DFT results

| Compound | Space group | Method | Result |
|---|---|---|---|
| In2Ga2SeS3 | Fmm2, No. 42 | r²SCAN | volume of the unit cell 772.9 Å³; number of atoms in the cell 32 |
| NbW2Mo | P2/m, No. 10 | GGA-PBE | volume of the unit cell (4 atoms) 66.00 Å³; volume per atom 16.50 Å³ |